First-principles data

CeNi$_{2}$Al$_{3}$ (#191) by revPBE -> magnetization M 0.00 μ_B/atom
La3AlTiSe7 (P63) by r2SCAN+rVV10 -> magnetization M 0.17 μ_B/atom
SnSb$_{3}$ (#166) by r2SCAN -> magnetization M 0.00 μ_B/atom
Ti$_{4}$Co (#87) by r2SCAN -> magnetization M 0.00 μ_B/atom
BaCuScSe$_{3}$ (#63) by r2SCAN+rVV10 -> magnetization M 0.00 μ_B/atom
NiRhGe (Pnma) by r2SCAN+rVV10 -> magnetization M 0.00 μ_B/atom
Rb$_{3}$CeY$_{2}$Te$_{6}$ (#12) by r2SCAN+rVV10 -> magnetization M 0.08 μ_B/atom
CuH$_{3}$IO$_{6}$·H$_{2}$O (#19) by r2SCAN+rVV10 -> magnetization M 0.00 μ_B/atom